First-principles data

When LaRh$_5$SbP$_2$ (space group P4/mmm) is calculated with r²SCAN (remark: metallic, and in good metals electrons carry most of the heat), the K/μ is 6.11, the longitudinal wave speed c$_L$ is 4.79 km/s, the transverse wave speed c$_T$ is 1.75 km/s, the average elastic wave velocity v$_m$ is 1.99 km/s, the θ$_D$ is 225 K and the κ$_{min}$ is 0.66 W/(m·K).
When CaMg$_2$Al (space group Cmcm) is calculated with r²SCAN (remark: metallic, and in good metals electrons carry most of the heat), the K/μ is 1.46, the longitudinal wave speed c$_L$ is 6.20 km/s, the transverse wave speed c$_T$ is 3.71 km/s, the average elastic wave velocity v$_m$ is 4.11 km/s, the θ$_D$ is 417 K and the κ$_{min}$ is 0.88 W/(m·K).
We ran r²SCAN on Sr$_4$Ag$_3$In (space group Pmm2) (remark: metallic, and in good metals electrons carry most of the heat) and found that its K/μ is 2.33, its longitudinal wave speed c$_L$ is 3.02 km/s, its transverse wave speed c$_T$ is 1.58 km/s, its average elastic wave velocity v$_m$ is 1.76 km/s, its θ$_D$ is 164 K and its κ$_{min}$ is 0.34 W/(m·K).
When Ca$_2$ZnBiSb (space group Pmmn) is calculated with r²SCAN+rVV10, the K/μ is 1.68, the longitudinal wave speed c$_L$ is 3.68 km/s, the transverse wave speed c$_T$ is 2.12 km/s, the average elastic wave velocity v$_m$ is 2.35 km/s, the θ$_D$ is 229 K and the κ$_{min}$ is 0.47 W/(m·K).
When Mn$_2$GaCr$_3$O$_8$ (space group R$\bar{3}$m) is calculated with r²SCAN+U, the K/μ is 2.66, the longitudinal wave speed c$_L$ is 7.41 km/s, the transverse wave speed c$_T$ is 3.71 km/s, the average elastic wave velocity v$_m$ is 4.16 km/s, the θ$_D$ is 561 K and the κ$_{min}$ is 1.7 W/(m·K).
We ran r²SCAN on SmNi2Si2 (space group I4/mmm) (remark: metallic, and in good metals electrons carry most of the heat) and found that its K/μ is 1.83, its longitudinal wave speed c$_L$ is 5.89 km/s, its transverse wave speed c$_T$ is 3.31 km/s, its average elastic wave velocity v$_m$ is 3.68 km/s, its θ$_D$ is 442 K and its κ$_{min}$ is 1.1 W/(m·K).
We ran r²SCAN on SrCuGa$_2$ (space group R$\bar{3}$m) (remark: metallic, and in good metals electrons carry most of the heat) and found that its K/μ is 1.76, its longitudinal wave speed c$_L$ is 4.29 km/s, its transverse wave speed c$_T$ is 2.44 km/s, its average elastic wave velocity v$_m$ is 2.71 km/s, its θ$_D$ is 289 K and its κ$_{min}$ is 0.65 W/(m·K).
When La$_3$AsN (space group C2/m) is calculated with r²SCAN+rVV10 (remark: metallic, and in good metals electrons carry most of the heat), the K/μ is 2.04, the longitudinal wave speed c$_L$ is 3.79 km/s, the transverse wave speed c$_T$ is 2.06 km/s, the average elastic wave velocity v$_m$ is 2.30 km/s, the θ$_D$ is 226 K and the κ$_{min}$ is 0.48 W/(m·K).
We ran r²SCAN on ordered Ba$_{0.75}$Sr$_{0.25}$Mg$_2$ (space group P3m1) (remark: metallic, and in good metals electrons carry most of the heat) and found that its K/μ is 1.60, its longitudinal wave speed c$_L$ is 3.86 km/s, its transverse wave speed c$_T$ is 2.26 km/s, its average elastic wave velocity v$_m$ is 2.50 km/s, its θ$_D$ is 231 K and its κ$_{min}$ is 0.45 W/(m·K).
We ran r²SCAN+U on NaYCoWO$_6$ (space group P2$_1$) and found that its K/μ is 2.19, its longitudinal wave speed c$_L$ is 5.98 km/s, its transverse wave speed c$_T$ is 3.18 km/s, its average elastic wave velocity v$_m$ is 3.56 km/s, its θ$_D$ is 469 K and its κ$_{min}$ is 1.3 W/(m·K).
We ran r²SCAN+rVV10 on C$_8$H$_{12}$N$_2$NiO$_4$S (space group Pmc2$_1$) and found that its K/μ is 2.99, its longitudinal wave speed c$_L$ is 5.52 km/s, its transverse wave speed c$_T$ is 2.65 km/s, its average elastic wave velocity v$_m$ is 2.98 km/s, its θ$_D$ is 432 K and its κ$_{min}$ is 1.4 W/(m·K).
We ran r²SCAN on Ti$_4$TaPd$_3$ (space group Pmmm) (remark: metallic, and in good metals electrons carry most of the heat) and found that its K/μ is 3.34, its longitudinal wave speed c$_L$ is 4.99 km/s, its transverse wave speed c$_T$ is 2.31 km/s, its average elastic wave velocity v$_m$ is 2.60 km/s, its θ$_D$ is 307 K and its κ$_{min}$ is 0.84 W/(m·K).
We ran r²SCAN on Ba$_2$Au$_3$InGa$_4$ (space group P$\bar{4}$m2) (remark: metallic, and in good metals electrons carry most of the heat) and found that its K/μ is 2.40, its longitudinal wave speed c$_L$ is 3.36 km/s, its transverse wave speed c$_T$ is 1.74 km/s, its average elastic wave velocity v$_m$ is 1.94 km/s, its θ$_D$ is 202 K and its κ$_{min}$ is 0.46 W/(m·K).
We ran r²SCAN on Dy$_3$CuGeS$_7$ (space group P6$_3$) and found that its K/μ is 2.03, its longitudinal wave speed c$_L$ is 4.42 km/s, its transverse wave speed c$_T$ is 2.41 km/s, its average elastic wave velocity v$_m$ is 2.69 km/s, its θ$_D$ is 293 K and its κ$_{min}$ is 0.69 W/(m·K).
When C$_3$H$_3$O$_2$N$_4$I (space group P$\bar{1}$) is calculated with r²SCAN+rVV10, the K/μ is 2.24, the longitudinal wave speed c$_L$ is 3.01 km/s, the transverse wave speed c$_T$ is 1.59 km/s, the average elastic wave velocity v$_m$ is 1.78 km/s, the θ$_D$ is 229 K and the κ$_{min}$ is 0.64 W/(m·K).
When HoRhGe (space group Pnma) is calculated with r²SCAN (remark: metallic, and in good metals electrons carry most of the heat), the K/μ is 2.17, the longitudinal wave speed c$_L$ is 4.56 km/s, the transverse wave speed c$_T$ is 2.44 km/s, the average elastic wave velocity v$_m$ is 2.72 km/s, the θ$_D$ is 307 K and the κ$_{min}$ is 0.75 W/(m·K).
When V2Fe2Co2GeSi (space group P-4m2) is calculated with r²SCAN (remark: metallic, and in good metals electrons carry most of the heat), the K/μ is 2.20, the longitudinal wave speed c$_L$ is 6.83 km/s, the transverse wave speed c$_T$ is 3.63 km/s, the average elastic wave velocity v$_m$ is 4.06 km/s, the θ$_D$ is 538 K and the κ$_{min}$ is 1.6 W/(m·K).
When Sc$_2$V$_4$O$_9$ (space group P2/c) is calculated with r²SCAN+U, the K/μ is 2.48, the longitudinal wave speed c$_L$ is 8.38 km/s, the transverse wave speed c$_T$ is 4.29 km/s, the average elastic wave velocity v$_m$ is 4.81 km/s, the θ$_D$ is 650 K and the κ$_{min}$ is 1.9 W/(m·K).
We ran r²SCAN on ZrRhB4 (space group Pbam) (remark: metallic, and in good metals electrons carry most of the heat) and found that its K/μ is 1.83, its longitudinal wave speed c$_L$ is 8.08 km/s, its transverse wave speed c$_T$ is 4.54 km/s, its average elastic wave velocity v$_m$ is 5.06 km/s, its θ$_D$ is 710 K and its κ$_{min}$ is 2.1 W/(m·K).
We ran r²SCAN on Hf2TiNi4As4 (space group Pm) (remark: metallic, and in good metals electrons carry most of the heat) and found that its K/μ is 2.14, its longitudinal wave speed c$_L$ is 5.15 km/s, its transverse wave speed c$_T$ is 2.76 km/s, its average elastic wave velocity v$_m$ is 3.08 km/s, its θ$_D$ is 369 K and its κ$_{min}$ is 0.96 W/(m·K).
When Mg$_3$CuAg$_2$In$_3$ (space group P$\bar{6}$2m) is calculated with r²SCAN (remark: metallic, and in good metals electrons carry most of the heat), the K/μ is 2.36, the longitudinal wave speed c$_L$ is 3.99 km/s, the transverse wave speed c$_T$ is 2.08 km/s, the average elastic wave velocity v$_m$ is 2.32 km/s, the θ$_D$ is 257 K and the κ$_{min}$ is 0.63 W/(m·K).
We ran r²SCAN on TcO$_2$ (technetium dioxide) (space group P2$_1$/c) and found that its K/μ is 2.04, its longitudinal wave speed c$_L$ is 7.18 km/s, its transverse wave speed c$_T$ is 3.91 km/s, its average elastic wave velocity v$_m$ is 4.36 km/s, its θ$_D$ is 587 K and its κ$_{min}$ is 1.7 W/(m·K).
We ran r²SCAN on Rh$_4$GeAs$_3$ (space group Pm) (remark: metallic, and in good metals electrons carry most of the heat) and found that its K/μ is 2.38, its longitudinal wave speed c$_L$ is 5.36 km/s, its transverse wave speed c$_T$ is 2.78 km/s, its average elastic wave velocity v$_m$ is 3.12 km/s, its θ$_D$ is 373 K and its κ$_{min}$ is 0.98 W/(m·K).
When Ag$_2$Te$_2$S$_5$ (space group Ima2) is calculated with r²SCAN+rVV10, the K/μ is 3.17, the longitudinal wave speed c$_L$ is 2.98 km/s, the transverse wave speed c$_T$ is 1.40 km/s, the average elastic wave velocity v$_m$ is 1.58 km/s, the θ$_D$ is 162 K and the κ$_{min}$ is 0.38 W/(m·K).
When Y$_2$MnPt$_3$Si$_4$ (space group P$\bar{4}$m2) is calculated with r²SCAN (remark: metallic, and in good metals electrons carry most of the heat), the K/μ is 2.38, the longitudinal wave speed c$_L$ is 5.03 km/s, the transverse wave speed c$_T$ is 2.61 km/s, the average elastic wave velocity v$_m$ is 2.92 km/s, the θ$_D$ is 338 K and the κ$_{min}$ is 0.86 W/(m·K).
When MnNi$_7$As$_2$ (space group I4/mmm) is calculated with r²SCAN (remark: metallic, and in good metals electrons carry most of the heat), the K/μ is 2.91, the longitudinal wave speed c$_L$ is 5.48 km/s, the transverse wave speed c$_T$ is 2.66 km/s, the average elastic wave velocity v$_m$ is 2.99 km/s, the θ$_D$ is 384 K and the κ$_{min}$ is 1.1 W/(m·K).
When Sr$_8$PdPtAu$_2$ (space group P2/m) is calculated with r²SCAN (remark: metallic, and in good metals electrons carry most of the heat), the K/μ is 2.11, the longitudinal wave speed c$_L$ is 2.85 km/s, the transverse wave speed c$_T$ is 1.54 km/s, the average elastic wave velocity v$_m$ is 1.71 km/s, the θ$_D$ is 149 K and the κ$_{min}$ is 0.28 W/(m·K).
We ran r²SCAN on CaNi$_4$B$_4$ (space group P4$_2$/n) (remark: metallic, and in good metals electrons carry most of the heat) and found that its K/μ is 2.33, its longitudinal wave speed c$_L$ is 7.22 km/s, its transverse wave speed c$_T$ is 3.77 km/s, its average elastic wave velocity v$_m$ is 4.22 km/s, its θ$_D$ is 576 K and its κ$_{min}$ is 1.7 W/(m·K).
When Y$_4$Ir$_7$Sn$_6$ (space group Im$\bar{3}$m) is calculated with r²SCAN (remark: metallic, and in good metals electrons carry most of the heat), the K/μ is 1.69, the longitudinal wave speed c$_L$ is 4.73 km/s, the transverse wave speed c$_T$ is 2.72 km/s, the average elastic wave velocity v$_m$ is 3.02 km/s, the θ$_D$ is 334 K and the κ$_{min}$ is 0.78 W/(m·K).
We ran r²SCAN on LaY$_2$Mg (space group P4/mmm) (remark: metallic, and in good metals electrons carry most of the heat) and found that its K/μ is 1.76, its longitudinal wave speed c$_L$ is 3.75 km/s, its transverse wave speed c$_T$ is 2.13 km/s, its average elastic wave velocity v$_m$ is 2.37 km/s, its θ$_D$ is 222 K and its κ$_{min}$ is 0.44 W/(m·K).
We ran r²SCAN on La$_2$FeCuN (space group P4/mmm) (remark: metallic, and in good metals electrons carry most of the heat) and found that its K/μ is 2.15, its longitudinal wave speed c$_L$ is 4.59 km/s, its transverse wave speed c$_T$ is 2.46 km/s, its average elastic wave velocity v$_m$ is 2.75 km/s, its θ$_D$ is 300 K and its κ$_{min}$ is 0.71 W/(m·K).
We ran r²SCAN on Ca$_2$MgZn$_4$Si$_3$ (space group P$\bar{4}$m2) (remark: metallic, and in good metals electrons carry most of the heat) and found that its K/μ is 1.37, its longitudinal wave speed c$_L$ is 5.85 km/s, its transverse wave speed c$_T$ is 3.55 km/s, its average elastic wave velocity v$_m$ is 3.93 km/s, its θ$_D$ is 443 K and its κ$_{min}$ is 1.0 W/(m·K).